According to r²SCAN, CsLaRh4P4 (P4/mmm) has a volume of the unit cell (10 atoms) of 201.3 Å³ and a volume per atom of 20.13 Å³.